| Crystal | Symmetry | Case | Method | Remark | Result | experiment |
|---|---|---|---|---|---|---|
| tetragonal SrCr4N4 | I4/m | (110) surface | r²SCAN | - | work function 1.37 eV | - |
| rhombohedral MgNiPt2O6 | R3 | - | r2SCAN+U | the magnetic order is undecided | largest atomic moment 1.68 μB; magnetisation 0.22 T; lead of parallel spins over the best other order 0.0 meV per magnetic atom | - |
| triclinic C10H8N2O4S | P-1 | - | r2SCAN+rVV10 | - | shear modulus 7.3 GPa; Young's modulus 19.2 GPa; Poisson ratio 0.32; density 1.70 g/cm³; hydrostatic bulk modulus 15.7 GPa; universal anisotropy index 4.1 | - |
| cubic BiIrS | P213 | - | HSE06 | - | computed band gap 1.41 eV | - |
| HoIrSi3 | I4mm | - | r²SCAN | - | mean Bader basin volume (Ho) 15.7 Å³; mean Bader basin volume (Ir) 26.4 Å³; mean Bader basin volume (Si) 14.1 Å³ | - |
| alpha-Mg3Bi2 | - | Bi-site Sn, at the chemical potential limit most favorable to the defect | r2SCAN+rVV10 with HSE06 band edges | further charges may be stable | formation energy with Fermi level in mid gap 0.39 eV | - |
| monoclinic NaEr(PO4)F | C2/m | - | r²SCAN | - | electron density of states mass 0.50 m_e; effective density of conduction states at 300 K 8.9e+18 per cm³; distance to the next conduction band 1.09 eV; hole mass 6.9 m_e; hole density of states mass 13 m_e; effective density of valence states at 300 K 1.1e+21 per cm³ | - |
| CsCl-type RbCl | - | - | r2SCAN+rVV10 | - | highest phonon frequency 181 cm-1; highest longitudinal phonon frequency at gamma 181 cm-1; mean phonon frequency 101 cm-1; Debye temperature of the mean phonon frequency 193 K; widest phonon gap 0 cm-1; zero point energy 18.7 meV/atom | RbCl (Fm-3m): zone-centre LO phonon = 171 cm⁻¹ (at 77 or 295 K), Debye temperature = 165 K (calorimetric, limit T to 0 K) |
| tetragonal Nb2FePt | P4/mmm | - | r²SCAN | - | unscreened plasma energy of free electrons 5.27 eV; least unscreened plasma energy over polarisations 4.43 eV; lowest plasmon 11.86 eV; plasmonic quality −ε1/ε2 at 633 nm 0.12; sunlight absorbed by an opaque piece 36 %; daylight through a 10 nm film 18 % | - |
| tetragonal MgHg2CdS4 | I-42m | positive charge carriers (holes) | HSE06 with spin–orbit coupling | - | Seebeck coefficient at 900 K (doping 1e+18 per cm³) 746 μV/K; Seebeck coefficient at 900 K (doping 1e+19 per cm³) 547 μV/K; Seebeck coefficient at 900 K (doping 1e+20 per cm³) 351 μV/K; Seebeck coefficient at 900 K (doping 1e+21 per cm³) 168 μV/K | - |
| ZnSe(100) [F-43m] on a SiO2(110) [I-42d] substrate | - | - | r2SCAN+rVV10 with HSE06 band edges | - | valence offset (film less substrate) 3.00 eV; conduction offset (film less substrate) -2.49 eV | - |
| orthorhombic Mg3Fe2O7 | Cmc21 | (110) surface, terminated by O over Mg and O | r2SCAN+U | - | surface energy 1.35 J/m² | - |
| tetragonal PdCuSi | P4/nmm | - | r²SCAN | - | quadrupole coupling size (Cu) 6.53 MHz; highest NQR line (Cu) 3.26 MHz; field gradient Vzz (Si) -1.91 ×10²¹ V/m²; field gradient's asymmetry (Si) 0.00 | - |
| monoclinic LaRuGa2 | P21/m | - | r²SCAN | - | plasma frequency 2.94 eV; rms Fermi velocity 4.02 ×10⁵ m/s; resistivity times mean free path 24.5 ×10⁻¹⁶ Ω m²; lowest plasma frequency 2.72 eV; highest plasma frequency 3.05 eV; resistivity times mean free path along best axis 23.9 ×10⁻¹⁶ Ω m² | - |
| monoclinic Sr2Zn2As3 | C2/m | - | r²SCAN | - | percent change of axes for 1 percent of volume (a) 0.35; percent change of axes for 1 percent of volume (b) 0.29; percent change of axes for 1 percent of volume (c) 0.31 | - |
| monoclinic Ba2Ti3Ta4O18 | P21/c | - | r²SCAN | - | electron mass (at 9° from a) 1.1 m_e; electron mass (along b) 2.4 m_e; electron mass (at 9° from the normal to the ab plane) 2.7 m_e | - |
| hexagonal SrAs2O6 | P63/mcm | (10-11) surface, 5.9-Å-thick slab | r²SCAN | - | surface ionization energy 7.38 eV | - |
| Cr(110) on B2O3(01−11) (trigonal boria structure) | - | - | r2SCAN+rVV10 | this method failed a lab check: a work of adhesion's change between two substrates | work of separation 0.770 J/m²; work of adhesion (at most twice the metal's surface energy) 0.771 J/m²; contact angle 139 degrees | - |
| monoclinic Zn4Ga | C2/m | - | r²SCAN | - | states at the Fermi level 0.23 per eV per atom | - |
| tetragonal MgCd4O5 | I-4 | - | HSE06 with spin–orbit coupling | - | undoped Seebeck coefficient (a, 900 K) -742 μV/K; undoped Seebeck coefficient (c, 900 K) -721 μV/K | - |
| rhombohedral CaBi2HfO6 | R3 | H in an interstitial position, at the chemical potential limit most favorable to the defect | r2SCAN with HSE06 band edges | - | formation energy with Fermi level in mid gap 0.70 eV | - |
| Te0.39Se0.37Sb0.24 glass | - | - | r2SCAN+rVV10 | a learned potential made the glass | harmonic heat capacity (100 K) 0.187 J/(g K); harmonic heat capacity (150 K) 0.208 J/(g K); harmonic heat capacity (200 K) 0.217 J/(g K); harmonic heat capacity (250 K) 0.222 J/(g K); harmonic heat capacity (300 K) 0.224 J/(g K); harmonic heat capacity (400 K) 0.227 J/(g K) | - |
| Li3Cd2RuO6 | C2/m | - | r²SCAN | - | computed band gap 1.31 eV | - |
| orthorhombic HgZnSe2 | Pnma | - | r2SCAN+rVV10 shifted to the HSE06 gap | - | computed onset above band gap 0.04 eV; onset of direct absorption at 10 per μm 2.50 eV; direct absorption at 589 nm 5.1 per μm; efficiency of an ideal solar cell 0.5 μm thick by direct absorption 30.6 % | - |